First-principles data

## ThNiPb (space group F-43m)
r2SCAN results
magnetic moment per formula unit: 0.00 μB

## Co15 Fe2 La2 (space group R-3m)
r2SCAN results
magnetic moment per formula unit: 30.55 μB